According to DFT (r2SCAN), CaLa2PtO6 (P21/c) has a cell volume V of 275.8 Å³ and a number of atoms in the cell of 20.
According to DFT (PBE), CaPbTi2O6 (I-42m) has a cell volume V of 240.2 Å³ and a number of formula units Z of 2.
At the DFT (r2SCAN) level, BaSrCa2In2 (P-3m1) shows a cell volume V (6 atoms) of 223.3 Å³.
At the r2SCAN+rVV10 level, Be3Sb2P4 (P-1) shows a cell volume V (72 atoms) of 1400 Å³.
At the PET-OMat-S (machine-learned potential) level, intermetallic YZrCo2Al (Imm2) shows a cell volume V of 172.0 Å³, a number of atoms in the cell of 10 and a volume per atom of 17.20 Å³.
At the DFT (r2SCAN) level, Ba3RhSe5 (P21) shows a cell volume V of 2236 Å³ and a number of atoms in the cell of 72.
At the DFT (r2SCAN) level, Rb2LiPbF6 (rubidium lithium lead fluoride) (R-3m) shows a cell volume V (hexagonal axes) of 1061 Å³ and a number of formula units Z of 6.
At the SCAN level, wurtzite InSb shows a cell volume V (4 atoms) of 137.4 Å³ and a volume per atom of 34.34 Å³.